{"formula": "ZrIr5Al4", "sg": "P4/mmm", "xc": "r²SCAN", "unscreened free-carrier plasma energy ħω_p [eV]": 5.21, "minimum unscreened plasma energy over polarizations [eV]": 4.89, "ħω of the lowest plasmon [eV]": 23.91, "solar absorptance αs (opaque) [%]": 48, "visible light transmittance of a 10 nm film [%]": 28, "width of the energy range where the principal components of Re ε differ in sign [eV]": 0.00}
{"formula": "As3NaZn4", "sg": "R-3m", "xc": "HSE06+SOC", "electrical conductivity per relaxation time σ/τ of the undoped material at 600 K [×10¹⁸ per Ω m s]": 0.013, "electrical conductivity per relaxation time σ/τ of the undoped material at 900 K [×10¹⁸ per Ω m s]": 0.21}
{"formula": "NiAlF6", "sg": "C2/m", "case": "on the lattice of PtAlF6", "xc": "LDA", "magnetization M [μB per atom]": 0.12}
{"formula": "BaRhGe3", "sg": "I4mm", "xc": "r²SCAN", "average QTAIM charge of Ba [e]": 1.23, "average QTAIM charge of Rh [e]": -0.76, "average QTAIM charge of Ge [e]": -0.16}
{"formula": "CaAgBi2", "sg": "P4/nmm", "xc": "r2SCAN+rVV10", "spectral reflectance R(λ) at 450 nm [%]": 41, "spectral reflectance R(λ) at 550 nm [%]": 36, "spectral reflectance R(λ) at 633 nm [%]": 65, "spectral reflectance R(λ) at 650 nm [%]": 68}
{"formula": "Fe6Ni2Pt", "sg": "C2/m", "xc": "HSE06", "calculated Eg [eV]": 0.00}
{"formula": "CaCo4Ge4Sn2", "sg": "I-42m", "xc": "r²SCAN", "optical absorption per unit volume of a small spherical particle in water between 400 and 700 nm [μm²/μm³]": 9.7, "optical absorption per unit volume of a small spherical particle in water between 700 and 1350 nm [μm²/μm³]": 2.4}
{"formula": "BaNiO5Tb2", "sg": "Immm", "xc": "HSE06", "remark": "4f levels left out", "calculated lowest direct bandgap [eV]": 3.82}
{"formula": "Cl3HRb4", "sg": "Cmmm", "case": "at p = 2 GPa", "xc": "r2SCAN+D3(BJ)-ATM", "ε∞ (isotropic average)": 2.420, "orientationally averaged refractive index in the long-wavelength limit": 1.556}
{"formula": "CdSbS2Cl", "sg": "Pnma", "case": "at 300 K", "xc": "r²SCAN", "Λ_median of heat-carrying phonons [nm]": 9.4, "median group velocity of heat-carrying phonons [km s⁻¹]": 1.8, "median lifetime of the phonons responsible for heat conduction [ps]": 4.7}
{"formula": "hexagonal lanthanum oxide", "case": "La vacancy neighboring F at the O position", "xc": "r²SCAN", "remark": "the host may rearrange around F_O–v_La(+1); the host may rearrange around F_O–v_La(0); F_O–v_La can rearrange into a lower defect", "donor level (1+/0) above Ev [eV]": 0.33}
{"formula": "BaRuGe3", "sg": "I4mm", "xc": "r²SCAN", "plasma energy [eV]": 3.36, "√⟨v_F²⟩ [×10⁵ m/s]": 4.19, "λ × ρ0 [×10⁻¹⁶ Ω m²]": 20.4, "minimum plasma energy ħω_p [eV]": 3.35, "highest plasma frequency ωp in any direction [eV]": 3.37, "product of resistivity and electron mean free path along the most favourable axis [×10⁻¹⁶ Ω m²]": 19.4}
{"formula": "Ba2Cl8Np", "sg": "C2/m", "xc": "r2SCAN+rVV10", "convex hull distance ΔE_hull [meV atom⁻¹]": 27, "atomization energy per atom [eV atom⁻¹]": 4.42, "D_calc [g/cm³]": 4.46, "DFT+SOC formation energy [eV atom⁻¹]": -2.615}
{"formula": "beta-lithium antimonide", "case": "[110]–[001] shear strain: +3.6%", "xc": "AM05", "frequency of the lowest Γ-point optical mode (negative values denote imaginary frequencies) [cm-1]": 167.7}
{"formula": "As2CeCo2", "sg": "I4/mmm", "xc": "r²SCAN", "5d-projected local density of states at the Fermi level per eV per cerium atom": 0.23, "4f-projected local density of states at the Fermi level per eV per cerium atom": 1.57, "3d-projected local density of states at the Fermi level per eV per cobalt atom": 0.41, "4s-projected local density of states at the Fermi level per eV per arsenic atom": 0.019, "4p-projected local density of states at the Fermi level per eV per arsenic atom": 0.19}
{"formula": "Hf3O8Zr", "sg": "P1", "xc": "HSE06", "high-frequency dielectric constant": 4.49, "refraction index": 2.12, "birefringence": 0.049, "R (below Eg)": 0.129, "electronic polarizability [Å³ per formula unit]": 17.2}